According to r2SCAN+rVV10, a-Te-Ge-Se (35 at.% Ge and 19 at.% Se, balance Te) (remark: a learned potential made the glass; its conductivities tend to be high) has a Cahill-Pohl lower limit to the thermal conductivity at 300 K of 0.27 W/(m·K), a Cahill-Pohl minimum thermal conductivity at high temperature of 0.27 W/(m·K), a longitudinal sound velocity v_l of 2.34 km/s and a transverse sound velocity of 1.28 km/s.
At the r2SCAN+rVV10 level, a-Al-Nb-O (cation ratio Al:Nb = 79:21) (remark: a learned potential made the glass) shows a Cahill-Pohl lower limit to the thermal conductivity at 300 K of 1.3 W/(m·K), a Cahill-Pohl minimum thermal conductivity at high temperature of 1.6 W/(m·K), a longitudinal sound velocity v_l of 7.05 km/s and a transverse sound velocity of 3.85 km/s.